We ran r2SCAN+rVV10 on CsH2Se2Tl (I4/m) and found that its magnetic moment is 0.00 μB/formula unit.
We ran hybrid DFT (HSE06) on FeO5Rb2V (P21) and found that its net moment per formula unit is 0.00 μB.
When Cs2PbBr4 (I4/mmm) is calculated with DFT (r2SCAN), the total magnetic moment is 0.00 μB per formula unit.
We ran DFT-PBE on Fe3Mn2Si3 (Ibam) (remark: another spin order may be lower) and found that its net moment is 9.29 μB/formula unit.
When CoLi5O2Se (P4/mmm) is calculated with hybrid DFT (HSE06) (remark: another spin order may be lower), the net moment is 2.00 μB/formula unit.
When FeMn (Pm-3m) is calculated with DFT (r2SCAN) (remark: doubtful; other calculations of this phase find no net moment), the net magnetisation is 3.02 μB per formula unit.
When CHf3N3V (I4mm) is calculated with TPSS (remark: not the ground state), the total spin moment is 1.90 μB per formula unit.
We ran r2SCAN+U on F6MoNaPb (P-31c) and found that its magnetic moment is 3.00 μB per formula unit.
When Co15Ge16Mg16Sn (I-42m) is calculated with DFT (r2SCAN) (remark: the magnetic order is undecided), the total magnetic moment is 0.00 μB per formula unit.
We ran r2SCAN+rVV10 on CdCuSbSe3 (P213) and found that its total spin moment is 0.00 μB per formula unit.
We ran DFT-PBE on C5MoV4 (P-6m2) and found that its total magnetic moment is 0.00 μB per formula unit.
We ran DFT (r2SCAN) on IrO7P2 (P-1) and found that its total spin moment is 0.00 μB/formula unit.
We ran WC on Ga2MnNi (P4/mmm) (remark: other calculations of this phase find no net moment) and found that its net moment per formula unit is 2.10 μB.
We ran DFT (r2SCAN) on Cu2NbO3 (C2/m) and found that its net magnetic moment is 0.00 μB per formula unit.
We ran DFT (r2SCAN) on BeSnB2O5 (P21/c) and found that its net magnetic moment is 0.00 μB per formula unit.
We ran DFT-PBE on CoMn (Pm-3m) and found that its magnetic moment is 3.98 μB/formula unit.
We ran BEEF-vdW on Pt3S6Te2Ti (P3m1) and found that its total magnetic moment is 0.22 μB/formula unit.
When C2CdNiO6 (R-3) is calculated with hybrid DFT (HSE06) (remark: another spin order may be lower), the net magnetic moment is 2.0 μB/formula unit.
We ran r2SCAN+rVV10 on C2Cr3 (Cmcm) and found that its total spin moment per formula unit is 0.00 μB.
When Cl6Cs2FeLi (Fm-3m) is calculated with WC (remark: not the ground state), the total spin moment is 5.0 μB/formula unit.
When B4CaCr3O12 (R32) is calculated with r2SCAN+U, the magnetic moment is 8.0 μB/formula unit.
We ran DFT (r2SCAN) on FMoO3Rb (Cm) and found that its total magnetic moment is 0.00 μB per formula unit.
When Cs5Ni2Au3O10 (P1) is calculated with r2SCAN+U (remark: the magnetic order is undecided), the magnetic moment is 2.0 μB/formula unit.
We ran DFT (r2SCAN) on NaO7Rb3V2 (C2221) and found that its net moment is 0.00 μB/formula unit.
When Ag4K2O3 (Imma) is calculated with DFT (r2SCAN), the net moment m per formula unit is 0.00 Bohr magnetons.
We ran hybrid DFT (HSE06) on Ag3Ni (C2/m) (remark: another spin order may be lower) and found that its magnetic moment per formula unit is 0.98 μB.
When EuGaO4P (P21/m) is calculated with DFT (r2SCAN) (remark: the magnetic order is undecided), the total spin moment is 7.0 μB per formula unit.
When As4SeTe5 (Cm) is calculated with r2SCAN+rVV10, the total spin moment is 0.00 μB/formula unit.
We ran DFT (r2SCAN) on SiTe4 (P-4) and found that its total spin moment is 0.00 μB per formula unit.
When O2V (Cmcm) is calculated with DFT-PBEsol (remark: other calculations of this phase find no net moment), the net moment per formula unit is 1.00 μB.
When BNaO8Si3 (P21) is calculated with r2SCAN+rVV10, the total magnetic moment is 0.00 μB per formula unit.
When Ga2Mn7O6 (C2/m) is calculated with optPBE-vdW (remark: another spin order may be lower), the net moment is 24.84 μB/formula unit.